DFT results

SOGGA gives V5Ga in Cmmm a formation energy of -0.14 eV/atom.
r2SCAN gives SrNi6Ga4 in P-6m2 a mean Bader basin volume (Sr) of 16.5 Å³, a mean Bader basin volume (Ni) of 13.6 Å³ and a mean Bader basin volume (Ga) of 14.0 Å³.
r2SCAN+SOC gives PtF4 in Fdd2 (remark: The undoped crystal's own electrons and holes change the coefficient by 10 μV/K or more up to 10¹⁸ per cm³ at 900 K, and the second set's often at heavier doping and lower temperature too. Those values hang on the gap, and on giving electrons and holes the same relaxation time. r2SCAN usually makes a gap too narrow. HSE06 gives these bands a gap of 3.33 eV; The holes are so heavy that they may hop rather than move in bands, which the calculation assumes) a undoped conductivity over relaxation time (a, 900 K) of 0.00033 ×10¹⁸ per Ω m s, a undoped conductivity over relaxation time (b, 900 K) of 0.00040 ×10¹⁸ per Ω m s and a undoped conductivity over relaxation time (c, 900 K) of 0.00021 ×10¹⁸ per Ω m s.
r2SCAN+rVV10 predicts that Ba2Sc2Sb2As in I4/mmm has a wavelength (dip in reflectance) of 390 nm and a reflectance (dip in reflectance) of 37 %.